Simulation summary

| Compound | Symmetry | Functional | Absorptive part of the interband relative permittivity at 3 eV | Absorptive part of the interband relative permittivity at 5 eV |
|---|---|---|---|---|
| ScPd$_{4}$Sb | C2/m, #12 | r²SCAN | 14 | 6.9 |